Compound & Space group & Functional & Result \\
\hline
Cs2MnS2 & Ibam & r2SCAN & unit-cell volume 669.2 Å³; number of atoms in the cell 20 \\
Ga5P3As2 & Imm2 & optB88-vdW & unit-cell volume 437.3 Å³; number of formula units Z 2 \\
ZrGe₂ & Cmcm, no. 63 & HSE06 & unit-cell volume (Z = 4) 216.7 Å³ \\
GaAl₃In₂N₆ & Cm, no. 8 & SCAN & unit-cell volume (24 atoms) 291.1 Å³; volume per atom 12.13 Å³ \\